## tetragonal Ga<sub>3</sub>NP<sub>2</sub> in I-4m2, #119
PBEsol+D3(BJ) results
volume of the conventional unit cell (Z = 2): 197.1 Å³
volume per atom: 16.43 Å³

## orthorhombic ZrV<sub>2</sub>C<sub>2</sub> in Immm, #71
r2SCAN results
unit cell volume: 123.4 Å³
number of formula units Z: 2

## hexagonal BaCaNH in P6<sub>3</sub>mc, #186
r²SCAN+rVV10 results
unit cell volume (8 atoms): 151.1 Å³

## rhombohedral ordered Mg<sub>0.2</sub>Cd<sub>0.2</sub>Zn<sub>0.6</sub>Se in R3m, #160
r2SCAN results
unit cell volume (hexagonal axes): 737.4 Å³
number of atoms in the cell: 30
volume per atom: 24.58 Å³